Computed values

[DFT-r2SCAN] clausthalite (PbSe), +3.6% uniaxial strain along [001], other dimensions held: electron effective mass = 0.15 electron masses; vs experiment: unstrained PbSe (Fm-3m): electron mass = 0.07 m_e (300 K)
[DFT (LDA)] tetragonal NbRuPtTi (P4mm, #99) (remark: doubtful): density of states within about 0.2 eV of the Fermi level = 0.468 states/eV per atom
[DFT-r2SCAN] tetragonal KMnP (P4/nmm, #129): magnetic moment = 0.00 μB per atom
[DFT-r2SCAN] tetragonal VNi6Ga (P4/mmm, #123): density = 8.98 g/cm³, energy above competing phases = -11 meV/atom, cohesive energy = 4.71 eV/atom, states at Fermi level = 0.19 per eV per atom